When ZrTaSi<sub>2</sub>PS in P4/nmm is calculated with r2SCAN meta-GGA, the Wulff shape flatness is 2.58, the percentage of total facet area from the dominant form in the equilibrium morphology is 53 %, the average surface energy γ<sub>avg</sub> of the Wulff particle is 1.00 J/m2, the formation energy of a 5 nm nanoparticle is -0.789 eV per atom and the sphericity (Wulff construction) is 0.79.